Sr2YBiO6 (strontium yttrium bismuth oxide) (C2/m)
functional: r²SCAN
remark: doubtful
hole effective mass (harmonic mean over directions): 1.671 m_e

Ca2SCl2 (P-3m1)
functional: r²SCAN+D3(BJ)
hole effective mass (harmonic mean over directions): 1.026 m_e

C6H12P2O8 (P-1)
functional: rVV10
remark: doubtful
hole effective mass (harmonic mean over directions): 3.012 m_e

Na2AuGaF6 (sodium gold gallium fluoride) (C2/m), under biaxial strain of -1% in the (100) plane
functional: HSE06
remark: doubtful
hole effective mass (harmonic mean over directions): 5.563 m_e

La3YCu4S4Te4 (P1)
functional: PBEsol
hole effective mass (harmonic mean over directions): 0.300 m_e
shear modulus (VRH average): 36.90 GPa
Young's modulus (Voigt–Reuss–Hill average): 94.26 GPa
frequency of the highest optical mode at Γ in the computed cell: 297.7 cm-1
enthalpy of mixing ΔH_mix from the P21/c end members YCuSTe and LaCuSTe: 1.825 meV/atom
Poisson's ratio (Hill): 0.277

aluminum nitride (AlN) (Fm-3m), uniaxial strain ε = +1.5% along [001]
functional: r²SCAN
hole effective mass (harmonic mean over directions): 0.603 m_e
strain energy: 1.990 meV/atom
uniaxial stress (tension positive): 5.187 GPa

C2HgN2Se2 (P21/c)
functional: rVV10
remark: doubtful
hole effective mass (harmonic mean over directions): 1.249 m_e

RbScTe2 (rubidium scandium telluride) (P63/mmc)
functional: LDA (VWN)
hole effective mass (harmonic mean over directions): 0.311 m_e

SrCa4CdTe6 (strontium calcium cadmium telluride) (C2/m)
functional: PBEsol
hole effective mass (harmonic mean over directions): 0.326 m_e
shear modulus (VRH average): 22.47 GPa
Young's modulus (Voigt–Reuss–Hill average): 57.01 GPa
Poisson's ratio (Hill): 0.269
longitudinal wave speed c_L in a polycrystal: 3.784 km/s

Sr2SnS3 (strontium tin sulfide) (C2/c)
functional: TASK
remark: doubtful
hole effective mass (harmonic mean over directions): 0.620 m_e

CsSrSb (P4/nmm)
functional: mBJ
hole effective mass (harmonic mean over directions): 1.379 m_e

Na3LiBr4 (sodium lithium bromide) (Pm-3m)
functional: PBEsol
hole effective mass (harmonic mean over directions): 0.925 m_e
shear modulus (VRH average): 13.22 GPa
Young's modulus (Voigt–Reuss–Hill average): 33.27 GPa
frequency of the highest optical mode at Γ in the computed cell: 176.1 cm-1
Poisson's ratio (Hill): 0.259
longitudinal wave speed c_L in a polycrystal: 3.496 km/s